DFT results

DFT (r2SCAN) gives Hf12ZrN7 in R-3 a shear modulus of 74 GPa and a Young's modulus (Y) of 195 GPa.

isotropic Eliashberg theory in r²SCAN gives YPdGa in Pnma a r2SCAN-based critical temperature within the isotropic Migdal–Eliashberg formalism of 0.9 K.

hybrid DFT (HSE06) gives CrV2Cl6 in P-1 a calculated minimum direct band gap of 3.23 eV.

DFT (r2SCAN) gives KNiNpS3 in Cmcm an average volume per atom of 23.7 A^3/atom.

DFT (PBEsol) predicts that Ba3Bi2As4 in C2/c (lattice fixed to that of Ba3Bi2P4) has a nearest-neighbor distance averaged over all atoms of 2.848 Å and an As-site bond distance averaged over the first neighbor shell of 2.725 Å.

DFT (r2SCAN) predicts that ScZrAu2Zn2 in P-3m1 has an electric field gradient Vzz at Sc of -2.08 ×10²¹ V/m², a Sc quadrupolar asymmetry parameter ηQ of 0.00, a Sc quadrupolar coupling constant CQ (absolute value) of 11.1 MHz, a highest pure quadrupole resonance frequency of scandium of 2.38 MHz, an electric field gradient Vzz at Zr of -1.68 ×10²¹ V/m² and a Zr quadrupolar asymmetry parameter ηQ of 0.00.

DFT (r2SCAN) gives ordered SrSn0.5Ge0.5O3 in I4/m a magnetization M of 0.00 μB/atom.

DFT (r2SCAN) predicts that Ag5S2F2 in C2/m has a n(Ag 4d) per atom summed over filled states of 9.8, a centroid of the occupied Ag 4d PDOS (EF = 0) of -3.44 eV, a n(S 3p) per atom summed over filled states of 4.8, a centroid of the occupied S 3p PDOS (EF = 0) of -3.44 eV, a n(F 2p) per atom summed over filled states of 5.7 and a centroid of the occupied F 2p PDOS (EF = 0) of -4.26 eV.

hybrid DFT (HSE06) predicts that ScInF6(10-14) surface in R-3 (terminated by 2 F over ScInF2, from the bulk band edges) has a surface electron affinity χ of 4.61 eV.

DFT (r2SCAN) predicts that C9H7Br2NO2 in Cc has a r2SCAN-calculated gap in the absence of spin-orbit effects of 3.61 eV.

DFT (r2SCAN) predicts that amorphous In80W20 oxide (remark: a learned potential made the glass) has a zero-frequency dielectric constant of 14.927.

r²SCAN+rVV10 gives Ni3Sn4(001) grown on SnF3(100) (remark: this method failed a lab check: work of separation) a work of separation per unit area of 0.376 J/m2.

DFT (r2SCAN) gives CuAuSe4 in P21/m a compression modulus of 39 GPa.

r²SCAN+rVV10 with HSE06 band edges gives Cr(Te) in thallium(I) tellurite in P21/c an E_ZPL (electron capture, initial charge +2) of 1.82 eV, a reorganisation energy λ for electron capture by a centre of charge +2 of 0.94 eV, an average phonon energy for electron capture in charge state +2 of 65 meV, a classical energy barrier to non-radiative electron capture by the defect in charge state +2 of 0.21 eV, a PL peak position for radiative electron capture by the +2 charge state of 0.88 eV and a full width at half maximum of the emission band at 300 K for electron capture at charge +2 of 0.63 eV.

revPBE+D3 predicts that CsBa2SnS4Cl in P21/c has an a of 10.015 Å, a b of 8.849 Å, a lattice parameter c of 12.495 Å and an angle β between lattice vectors a and c of 91.08 °.

DFT (PBEsol) gives MgZnCl2 in C2/m (remark: doubtful: it relaxed to a cell whose proportions differ from the given one's by over 8%) a calculated band gap Eg of 1.05 eV.